DFT results

crystal, space group, case, experiment, theory, remark, heat of formation [eV/atom]
CaSbI2, P-3m1, -, -, rev-vdW-DF2, -, -1.20
Mn2Ni4GaSi, R-3m, -, -, DFT-r2SCAN, -, -0.41
Rb4Cl3F, Pm-3m, -, -, PBEsol+D3, -, -2.38
MgAg2Zn, Fm-3m, -, -, DFT-r2SCAN, -, -0.13
CsGe2I5, Cmm2, -, -, vdW-DF-cx, -, -0.63
Rb2Zr11NbTe8, Cmmm, -, -, DFT-r2SCAN, -, -0.86
AgCdF5, C2/c, -, -, DFT-r2SCAN, -, -1.68
Na2PtH3, Immm, -, -, DFT-r2SCAN, -, -0.39
Al4Ge4Si3As5, P-4m2, -, -, DFT-r2SCAN, -, -0.25
Na3Cu3OTe2, P31m, -, -, DFT-r2SCAN, -, -0.64
K3Au3SbAs, R3m, -, -, r²SCAN+rVV10, -, -0.52
ZrTaWMoAl12, Pmm2, -, -, MACE-MPA-0 (machine-learned potential), -, -0.33
B4P3N, P-43m, -, -, DFT-PBEsol, -, -0.34
Ca2VSbO6, P21, no spin, -, DFT-r2SCAN, -, -2.72
Li2NiAsH, R3m, -, -, DFT-r2SCAN, -, -0.43
CaGa2As2, R-3m, -, -, HSEsol, -, -0.75
WMoCl6, C2/c, -, -, r²SCAN+rVV10, -, -1.13
olivine-type Cd2GeO4, -, -, -, DFT-r2SCAN, -, -1.57
wurtzite MgSe, P63mc, -, MgSe (phase not stated): formation enthalpy = -272.9 kJ/mol, MACE-MPA-0 (machine-learned potential), -, -1.27
LaNiGa3, I4mm, -, -, DFT-r2SCAN, -, -0.67
Yb2AlTaO6, P21/c, -, -, DFT-HSE06, -, -3.12
Ca2ScVO6, R3, -, -, DFT-r2SCAN, -, -3.22
Mg4RhAu3, Im-3m, -, -, DFT-PBEsol, -, -0.56
Sc2Zr3Sb4, P63/mcm, -, -, DFT-r2SCAN, -, -0.80
LaFePO, P4/nmm, -, -, DFT-r2SCAN, -, -2.08
C8H6O4S2, P-1, -, -, r²SCAN+D4, -, -0.40
ZrTaC2, P4/nmm, -, -, DFT-r2SCAN, -, -0.91
Ba2Ni3P3H, P4/mmm, -, -, DFT-r2SCAN, -, -0.82
Co3Ni4Cu, I4/mmm, -, -, DFT-r2SCAN, -, 0.04
ScSeCl, Pmmn, -, -, r²SCAN+rVV10, -, -2.20
Cs2InBiBrCl5, I4mm, -, -, PW91, doubtful: it includes the strain energy of another functional's geometry, -1.45
Tl2Cu2HfSe4, C222, -, -, r²SCAN+rVV10, -, -0.72